Computed values

Ta3N5 (001) (Cmcm)/As2Te3 (100) (C2/m) stack / r2SCAN+rVV10 with HSE06 band edges / hole barrier from the film into the substrate -0.270 eV / electron barrier from the substrate into the film 1.30 eV
Cs2O (0001) (R-3m)/BaSnO3 (100) (Pm-3m) stack, lattice match 2 / r2SCAN+rVV10 with HSE06 band edges / hole barrier from the film into the substrate 2.22 eV / electron barrier from the substrate into the film 1.91 eV
P21/m V2O5(001) on I4/mmm Th2N2Te(101) / r2SCAN+rVV10 with HSE06 band edges / hole barrier from the film into the substrate -2.91 eV / electron barrier from the substrate into the film -2.12 eV
Fm-3m MgO(100) on Fm-3m PbS(100), fit 2 / r2SCAN+rVV10 with HSE06 band edges / hole barrier from the film into the substrate -2.23 eV / electron barrier from the substrate into the film 4.02 eV
I-42d CuGaSe2(110) on R3m BaTiO3(11-20) / r2SCAN+rVV10 with HSE06 band edges / hole barrier from the film into the substrate 3.06 eV / electron barrier from the substrate into the film 0.754 eV
Si (100) (Fd-3m)/Ge (100) (Fd-3m) stack, lattice match 2 / r2SCAN+rVV10 / hole barrier from the film into the substrate -0.74 eV; vs experiment: the interface of Si with Ge: valence band offset = 0.81 eV (Ge's edge is the higher, (001) face, pseudomorphic, Ge strained to cubic Si, in situ XPS)
CdSe (10-10) (P6_3mc)/NaBr (100) (Fm-3m) stack / r2SCAN+rVV10 with HSE06 band edges / hole barrier from the film into the substrate 1.45 eV / electron barrier from the substrate into the film -2.43 eV
BeTe (100) (F-43m)/BaWO4 (001) (I4_1/a) stack / r2SCAN+rVV10 with HSE06 band edges / hole barrier from the film into the substrate 4.68 eV / electron barrier from the substrate into the film 0.849 eV